## orthorhombic PdNiV (Pmmn, #59)
r²SCAN results
shear modulus: 77 GPa
Young's modulus E: 202 GPa